We ran PBEsol on orthorhombic TiAgZnIn in Cmm2, orthorhombic and found that its cell volume V is 135.0 Å³ and its number of atoms in the cell is 8.
We ran PBEsol on cubic MgLaCu2 in Fm-3m, cubic and found that its volume of the unit cell is 314.0 Å³, its number of atoms in the cell is 16 and its volume per atom is 19.62 Å³.
When hexagonal MgIrP in P-6m2, hexagonal is calculated with SevenNet-l3i5 (machine-learned potential), the volume of the conventional unit cell (3 atoms) is 51.58 Å³.
We ran r2SCAN+rVV10 on rhombohedral NaHf4S7 in R3m, rhombohedral and found that its unit cell volume (hexagonal axes) is 738.7 Å³ and its number of atoms in the cell is 36.
We ran r2SCAN on olivine-type Mg2GeS4 and found that its unit cell volume is 576.5 Å³ and its number of formula units Z is 4.
When orthorhombic Sr2CdAs2 in Cmc21, orthorhombic is calculated with r2SCAN, the volume of the unit cell (20 atoms) is 580.0 Å³.
We ran r2SCAN on ZrNiGe4 in P4/mmm and found that its cell volume is 106.0 Å³, its number of atoms in the cell is 6 and its volume per atom is 17.67 Å³.
When Y2Re4SiGeC2 in Amm2 is calculated with r2SCAN, the unit cell volume is 316.2 Å³, the number of formula units Z is 2 and the volume per atom is 15.81 Å³.
When monoclinic Ba2ZnBiN in P21/m, monoclinic is calculated with r2SCAN+rVV10, the unit cell volume is 321.8 Å³ and the number of formula units Z is 2.
When defect chalcopyrite mercury thiogallate in I-4, tetragonal is calculated with r2SCAN, the unit cell volume (14 atoms) is 320.2 Å³.
We ran HSE06 on tetragonal LuMnRuSi2 in I-4m2, tetragonal and found that its unit cell volume (Z = 2) is 160.2 Å³.
When In2AlAs3 in I-4m2 is calculated with PBE, the conventional cell volume (Z = 2) is 328.7 Å³.
We ran PBEsol on tetragonal Pb3CdSe4 in P4/mmm, tetragonal and found that its volume of the conventional unit cell is 216.5 Å³, its number of formula units Z is 1 and its volume per atom is 27.06 Å³.
We ran PBEsol on BaTiAs2 in Cmcm and found that its volume of the conventional unit cell is 402.9 Å³ and its number of formula units Z is 4.
When Te2O3F2 in P-1 is calculated with r2SCAN+rVV10, the unit cell volume is 198.4 Å³ and the number of formula units Z is 2.
When monoclinic ordered In0.5Ga0.5S0.5Se0.5 in Cm, monoclinic is calculated with r2SCAN+D3(BJ), the unit cell volume (8 atoms) is 193.2 Å³.